DFT-PBEsol gives Al<sub>2</sub>BAs<sub>3</sub> in Imm2 (applied [001]–[100] shear of +1.5%) a calculated electronic band gap of 0.61 eV.
DFT-HSE06 predicts that TaCoCu<sub>4</sub> in F-43m (remark: without LO-TO splitting) has a highest optical phonon frequency at Γ of 406 cm⁻¹.
DFT-r2SCAN gives Sr<sub>3</sub>Ta<sub>2</sub>O<sub>8</sub> in C2/c a stiffness coefficient c<sub>44</sub> of 38.1 GPa, a stiffness coefficient c<sub>55</sub> of 50.3 GPa, a stiffness coefficient c<sub>66</sub> of 42.8 GPa, a stiffness coefficient c<sub>15</sub> of -21.7 GPa, a stiffness coefficient c<sub>25</sub> of 7.5 GPa and a stiffness coefficient c<sub>35</sub> of -11.6 GPa.
r²SCAN+rVV10 gives C<sub>16</sub>H<sub>14</sub>Cl<sub>2</sub>N<sub>2</sub>O<sub>2</sub> in P2<sub>1</sub>/c an average volume per atom of 9.8 Å^3/atom.
DFT-r2SCAN gives CeRhPbH2 in P63/mmc a site-resolved magnetic moment (Ce) of 0.98 μ_B.
DFT-r2SCAN predicts that LiAuF<sub>6</sub> in R-3 has an electron–LO-phonon coupling constant α<sub>e</sub> of 7.63, a Fröhlich electron-phonon coupling parameter for holes of 5.25, a binding energy E<sub>pol</sub> of a hole polaron of 312 meV and a mean energy of the longitudinal polar phonons of 55 meV.
r²SCAN+rVV10 gives 1L InSe on a NbN(100) electrode (remark: the sheet didn't stay whole) an interfacial spacing of 2.768 Å, a contact work function of 3.183 eV and a change in E<sub>vac</sub> after adding the 2D layer of 1.294 eV.
DFT-r2SCAN gives Ag<sub>2</sub>Ga<sub>3</sub> in Fdd2 a calculated electronic band gap of 0.00 eV.